- CsRbHgTe (F-43m, No. 216): PBEsol volume of the unit cell 647.5 Å³, number of formula units Z 4
- Ti4WC4 (I4/m, No. 87): GFN1-xTB (tight binding) cell volume V (Z = 2) 187.2 Å³
- BiSb3Se3Te3 (Cm, No. 8): r2SCAN+D3(BJ) unit cell volume (20 atoms) 607.4 Å³, volume per atom 30.37 Å³
- YCu2Er (Fm-3m): r2SCAN volume of the unit cell 325.6 Å³, number of formula units Z 4
- CuGaSi2N4 (Pc, No. 7): r2SCAN+rVV10 volume of the conventional unit cell 160.8 Å³, number of atoms in the cell 16
- Be2CuScTe4 (Ama2): SevenNet-0+D3(BJ) (machine-learned potential) unit cell volume 816.1 Å³, number of formula units Z 4, volume per atom 25.50 Å³
- Y2Zr2N3 (C2/m, No. 12): r2SCAN cell volume V 428.7 Å³, number of atoms in the cell 28, volume per atom 15.31 Å³
- HfMoN2 (P-3m1, No. 164): PBE volume of the unit cell 44.15 Å³, number of formula units Z 1
- Cs2KZrF6 (I4/mmm, No. 139): r2SCAN volume of the conventional unit cell 407.4 Å³, number of atoms in the cell 20
- titania (P6222, No. 180): PET-OMat-S (machine-learned potential) unit cell volume (Z = 3) 182.2 Å³
- Ni2GeSi2 (I4/mmm, No. 139): PBEsol cell volume V (Z = 2) 137.2 Å³, volume per atom 13.72 Å³
- Zr4Ti3NbGe4 (I-42m): MACE-MPA-0 (machine-learned potential) volume of the conventional unit cell 438.2 Å³, number of formula units Z 2
- CsNaFeBr4 (P-1): r2SCAN+U+rVV10 cell volume V (Z = 2) 463.0 Å³
- thortveitite-type indium pyrosilicate: optB86b-vdW cell volume V 268.2 Å³, number of formula units Z 2
- Ca2IrNi3P4 (P-4m2, No. 115): PET-OMat-S (machine-learned potential) unit cell volume 149.5 Å³, number of formula units Z 1, volume per atom 14.95 Å³
- Sr2RuSnO6 (C2/m, No. 12): PBE unit cell volume (20 atoms) 263.8 Å³
- Mg2HgZn3Te6 (P3m1, No. 156): r2SCAN+rVV10 volume of the unit cell (Z = 1) 371.0 Å³
- WTiSiGe (Pmm2, No. 25): r2SCAN unit cell volume (8 atoms) 120.9 Å³
- VMoSSe3 (P3m1, No. 156): r2SCAN+D3(BJ) volume of the unit cell (6 atoms) 118.1 Å³
- gold (Fm-3m, No. 225): PBE+D3(BJ) unit cell volume 68.87 Å³, number of atoms in the cell 4
- CaF2-type nickel disilicide: PBE unit cell volume 161.1 Å³, number of atoms in the cell 12
- CaZn4Cu (Cmmm, No. 65): PBEsol unit cell volume (12 atoms) 195.6 Å³
- K2GeF6 (Fm-3m): HSE06 cell volume V 579.2 Å³, number of formula units Z 4
- KNaGa2O4 (P-1, No. 2): WC cell volume (24 atoms) 275.6 Å³